First-principles data

compound & space group & method & remark & B/G & longitudinal sound velocity v$_L$ [km s⁻¹] & S-wave velocity V$_S$ [km s⁻¹] & Debye velocity [km s⁻¹] & Θ$_D$ [K] & minimum lattice thermal conductivity κ$_{min}$ [W/m·K] \\
\hline
IrPt$_3$Si$_4$Sr$_2$ & P$\bar{4}$m2 & r2SCAN & metallic, and in good metals electrons carry most of the heat & 2.11 & 4.66 & 2.51 & 2.81 & 319 & 0.79 \\
YNi3Ga4 & P4/mmm & r2SCAN & metallic, and in good metals electrons carry most of the heat & 3.12 & 4.88 & 2.31 & 2.60 & 310 & 0.85 \\
Mo2RhPt6 & C2/m & r2SCAN & metallic, and in good metals electrons carry most of the heat & 2.32 & 5.00 & 2.61 & 2.92 & 353 & 0.93 \\
Cr$_2$MoO$_6$V & R3 & r2SCAN+U & - & 2.48 & 7.82 & 4.01 & 4.49 & 612 & 1.9 \\
MnRu4Al3 & P4/mmm & r2SCAN & metallic, and in good metals electrons carry most of the heat & 1.71 & 6.81 & 3.90 & 4.34 & 547 & 1.5 \\
ordered Sn$_{0.5}$Ge$_{0.5}$Se & P2$_1$/m & r2SCAN+rVV10 & - & 1.50 & 3.12 & 1.85 & 2.05 & 207 & 0.44 \\
B$_2$Co$_2$N$_3$Y$_3$ & I4/mmm & r2SCAN & metallic, and in good metals electrons carry most of the heat & 1.64 & 7.60 & 4.41 & 4.89 & 638 & 1.8 \\
Nb2RhGa3 & P63/mmc & r2SCAN & metallic, and in good metals electrons carry most of the heat & 2.04 & 5.80 & 3.16 & 3.52 & 423 & 1.1 \\
Ba$_2$S$_4$Ta & I4/mmm & r2SCAN+rVV10 & metallic, and in good metals electrons carry most of the heat & 2.00 & 4.70 & 2.57 & 2.87 & 289 & 0.63 \\
Hg$_2$NO$_4$ & P2$_1$/c & r2SCAN+rVV10 & - & 3.87 & 2.79 & 1.22 & 1.38 & 168 & 0.49 \\
CuNi$_3$Y$_4$ & Pmm2 & r2SCAN & metallic, and in good metals electrons carry most of the heat & 3.53 & 4.20 & 1.91 & 2.15 & 234 & 0.60 \\
La$_6$O$_8$Se & R$\bar{3}$ & r2SCAN & - & 1.33 & 4.25 & 2.61 & 2.88 & 325 & 0.76 \\